Mg-Ru-Al compound MgRu5Al6 (space group Immm, No. 71), 99Ru nuclear gamma resonance (NGR) spectrum; r2SCAN; mean isomer shift against Ru metal -0.46 mm/s